Simulation summary

## orthorhombic Pt2ScSi in Cmcm, orthorhombic
r2SCAN, with independent particles results
film's extinction coefficient k at 365 nm: 2.51
film's refractive index n at 365 nm: 2.70